First-principles data

1. rhombohedral InScSe2Te (R3m): PBE+D3(BJ) unit cell volume (hexagonal axes, 15 atoms) 393.8 Å³
2. SnCsI2Br perovskite (P4/mmm): MS2 unit cell volume 225.0 Å³, number of atoms in the cell 5, volume per atom 45.00 Å³
3. tetragonal V2Na2P2O (I4/mmm): r²SCAN+rVV10 unit cell volume 224.6 Å³, number of atoms in the cell 14, volume per atom 16.04 Å³
4. tetragonal NiPd6Fe (P4/mmm): DFT (PBEsol) unit cell volume 110.7 Å³, number of formula units Z 1